Crystal, Symmetry, System, Functional, Result
Be₄Se₃O, P-43m, "uniaxial ε_[110] = +2%, ε⊥ = 0", DFT (LDA), lowest optical phonon at the zone centre (negative if imaginary) 145.5 cm⁻¹; mean electronic relative permittivity 6.131; long-wavelength refractive index (mean over directions) 2.476
Zn₃Al, C2/m, -, SevenNet-0 (machine-learned potential), lowest optical phonon at the zone centre (negative if imaginary) 64.32 cm⁻¹
L12 PtNi₃, Pm-3m, "(110) biaxial strain, ε = +1%", PET-OMat-S (machine-learned potential), lowest optical phonon at the zone centre (negative if imaginary) 146.7 cm⁻¹
CSi₃, P-6m2, -, hybrid DFT (HSE06), lowest optical phonon at the zone centre (negative if imaginary) 84.51 cm⁻¹